At the r2SCAN+rVV10 level, monoclinic CuKCsBr$_4$ (P2$_1$/m, #11) shows an electron band mass of 2.80 mₑ.
At the PBEsol level, orthorhombic AlGaHgSc (Pmmm, #47) shows a calculated bandgap energy of 0.00 eV.
According to DD-RSH-CAM, K on Er's site in KErO2 (R-3m) (remark: further charges may be stable; 4f levels left out) has a (-/2-) level relative to the valence band maximum of 2.75 eV and a (-/2-) level's depth below the conduction band minimum of 4.59 eV.
At the r2SCAN level, yttrium manganese cobalt germanide (Y2MnCo3Ge4) (P-4m2) shows a D(E$_F$) of 0.53 per eV per atom.
At the r2SCAN with HSE06 band edges level, an interstitial H atom in tetragonal MgP$_2$ (P4$_3$2$_1$2, #96) (optimal growth conditions for forming the defect) shows a defect formation energy E^f for a mid-gap Fermi level of 1.41 eV.
At the r2SCAN+U+rVV10 level, monoclinic CoB$_2$F$_8$ (C2/c, #15) shows a stiffness matrix element C$_{46}$ of -0.6 GPa.
At the r2SCAN level, hexagonal In$_3$CuPt$_2$La$_3$ (P$\bar{6}$2m, #189) shows a bulk modulus K of 84 GPa.
At the r2SCAN level, the Mössbauer signal from 189Os nuclei in cubic OsNbLiGe (F$\bar{4}$3m, #216) shows an isomer shift δ at the Os site referred to the iridium-189 source of -0.34 mm/s and an electric quadrupole interaction parameter eQV_zz for osmium of 0.00 mm/s.